* Au₂GeP₂ in C2/m: r2SCAN meta-GGA average Bader volume of Au 22.1 Å3, average Bader volume of Ge 17.3 Å3, average Bader volume of P 17.8 Å3
* TlH2Br3 in C2/c: r2SCAN+rVV10 average Bader volume of Tl 32.8 Å3, average Bader volume of H 4.0 Å3, average Bader volume of Br 35.0 Å3
* ordered Hf₀.₅Zr₀.₅P in P6₃mc: r2SCAN meta-GGA average Bader volume of Hf 13.2 Å3, average Bader volume of Zr 13.6 Å3, average Bader volume of P 23.2 Å3
* Ni₁₂Sn₃Sb in P4/mmm: r2SCAN meta-GGA average Bader volume of Ni 11.7 Å3, average Bader volume of Sn 14.8 Å3, average Bader volume of Sb 16.0 Å3